DFT results

Compound  Space group  Theory  Result
ordered Zn0.25Hg0.75S0.5Te0.25Se0.25  Imm2  PBEsol  unit cell volume 858.6 Å³; number of atoms in the cell 32
CeThO4  I41/amd  r²SCAN  unit cell volume (Z = 4) 337.0 Å³
BeO  Pa-3  r²SCAN  unit cell volume 108.0 Å³; number of atoms in the cell 16
Ca2MgPd2  C2/m  r²SCAN  unit cell volume (Z = 2) 235.1 Å³
InAl2N3  I-4m2  r²SCAN  unit cell volume 143.5 Å³; number of formula units Z 2
marcasite-type OsSb2  -  HSE06+D3  unit cell volume (Z = 2) 122.5 Å³
HfSnSi2CGe3  Cm  PBEsol  unit cell volume 313.9 Å³; number of formula units Z 2; volume per atom 19.62 Å³
GaP  -  PBE+D3  unit cell volume (8 atoms) 167.5 Å³
NaInSn2  C222_1  r²SCAN  unit cell volume (16 atoms) 483.5 Å³
cubic RbBH4  F-43m  r²SCAN  unit cell volume 334.3 Å³; number of formula units Z 4
HfNb2AlC4  Pmmm  LAK  unit cell volume (Z = 1) 90.63 Å³
Li2V8Au3H7  I-4m2  PBEsol  unit cell volume 394.0 Å³; number of formula units Z 2; volume per atom 9.850 Å³
Au4PdIn2Sn  Pmm2  PBE  unit cell volume (Z = 1) 165.8 Å³; volume per atom 20.73 Å³
YFeSn3  Amm2  r²SCAN  unit cell volume (Z = 2) 241.0 Å³
BiGaO3  R3c  PET-OMAD-S (machine-learned potential)  unit cell volume (hexagonal axes, Z = 6) 361.3 Å³
VWAsP  Pmn21  r2SCAN+D3(BJ)-ATM  unit cell volume (8 atoms) 117.9 Å³
V4AuCuC2  P-6m2  WC  unit cell volume (Z = 1) 94.35 Å³; volume per atom 11.79 Å³
InGa3As4  Amm2  r²SCAN  unit cell volume 386.5 Å³; number of atoms in the cell 16
Na3Sc(BO3)2  P2_1/c  r²SCAN  unit cell volume 276.0 Å³; number of formula units Z 2
BaNiF4  Cmc21  HSE06  unit cell volume 356.9 Å³; number of formula units Z 4; volume per atom 14.87 Å³
In3PAs2  I-4m2  PET-MAD-S 1.6 (machine-learned potential)  unit cell volume 329.9 Å³; number of formula units Z 2; volume per atom 27.49 Å³
AgCd2InSe4  Fmm2  PBEsol  unit cell volume 888.8 Å³; number of formula units Z 4
Pt  -  PW91  unit cell volume 62.71 Å³; number of atoms in the cell 4
SiGe  P3m1  Tersoff (force field)  unit cell volume 340.4 Å³; number of formula units Z 8